Simulation summary

Fe<sub>3</sub>Cr<sub>2</sub>Ti(PO<sub>4</sub>)<sub>6</sub> in P1 by r2SCAN+U -> saturation magnetisation μ_0M_s 0.054 T
Li<sub>2</sub>Co<sub>3</sub>F<sub>8</sub> in C2/m by r2SCAN+U -> saturation magnetisation μ_0M_s 0.70 T
MgNi<sub>11</sub> in C2/m by r²SCAN -> saturation magnetisation μ_0M_s 0.63 T, spin polarisation at the Fermi level -66 %
VCoNiZn in F-43m by r²SCAN -> saturation magnetisation μ_0M_s 0.50 T, spin polarisation at the Fermi level 98 %
CuCr<sub>4</sub>VSe<sub>8</sub> in F-43m by r²SCAN -> saturation magnetisation μ_0M_s 0.56 T
UAg2Y2Se6 in P-1 by r2SCAN+rVV10 -> saturation magnetisation μ_0M_s 0.079 T
Lu<sub>2</sub>CuGe<sub>4</sub>O<sub>12</sub> in P-1 by r2SCAN+U -> saturation magnetisation μ_0M_s 0.048 T
CsBa<sub>2</sub>NpI<sub>8</sub> in P2/m by r2SCAN+U -> saturation magnetisation μ_0M_s 0.072 T
FrHfCl<sub>14</sub> in P1 by r2SCAN+rVV10 -> saturation magnetisation μ_0M_s 0.024 T, spin polarisation at the Fermi level -78 %
Na<sub>5</sub>Pu<sub>3</sub>O<sub>12</sub> in P-62m by r2SCAN+U -> saturation magnetisation μ_0M_s 0.21 T, spin polarisation at the Fermi level 100 %
MnIn<sub>3</sub>O<sub>6</sub> in R-3 by r2SCAN+U -> saturation magnetisation μ_0M_s 0.37 T
K3Eu(BO3)2 in Pnnm by r²SCAN -> saturation magnetisation μ_0M_s 0.38 T
CaNi5As2 in Immm by r²SCAN -> saturation magnetisation μ_0M_s 0.094 T, spin polarisation at the Fermi level -11 %
GdYRu2Si4 in Pm by r²SCAN -> saturation magnetisation μ_0M_s 0.59 T, spin polarisation at the Fermi level -8 %
inverse spinel diiron nickel tetraoxide in P4<sub>1</sub>22 by r2SCAN+U -> saturation magnetisation μ_0M_s 0.32 T [measured: NiFe2O4 (spinel, Fd-3m): saturation magnetisation 0.339 T (290 K)]
RuCs2F8 in C2/m by r²SCAN -> saturation magnetisation μ_0M_s 0.19 T
Sr(VO)<sub>2</sub>(PO<sub>4</sub>)<sub>2</sub> in Fdd2 by r2SCAN+U -> saturation magnetisation μ_0M_s 0.14 T
Sc6RhZn3 in P21/m by r²SCAN -> saturation magnetisation μ_0M_s 0.042 T, spin polarisation at the Fermi level 34 %
Rb4Np3S10 in I4/mmm by r2SCAN+rVV10 -> saturation magnetisation μ_0M_s 0.12 T, spin polarisation at the Fermi level 100 %
Cr9(PO4)8 in P-1 by r2SCAN+U -> saturation magnetisation μ_0M_s 0.43 T, spin polarisation at the Fermi level 100 %
VMoZn4 in F-43m by r²SCAN -> saturation magnetisation μ_0M_s 0.003 T, spin polarisation at the Fermi level 11 %
Nb<sub>2</sub>Pd<sub>9</sub>In in P4/mmm by r²SCAN -> saturation magnetisation μ_0M_s 0.030 T, spin polarisation at the Fermi level 27 %
AgAl<sub>2</sub>Se<sub>4</sub> in I-4 by r2SCAN+rVV10 -> saturation magnetisation μ_0M_s 0.058 T, spin polarisation at the Fermi level -3 %
cuprosklodowskite (CuU<sub>2</sub>Si<sub>2</sub>O<sub>10</sub>(OH)<sub>2</sub>·6H<sub>2</sub>O) by r²SCAN -> saturation magnetisation μ_0M_s 0.030 T